DFT results

Formula  Space group  Functional  Result
CsCl-type UBi  -  GGA-PBEsol  unit cell volume (2 atoms) 53.03 Å³
monoclinic NaCdAlP$_2$  No. 10  r²SCAN  unit cell volume 212.8 Å³; number of atoms in the cell 10; volume per atom 21.28 Å³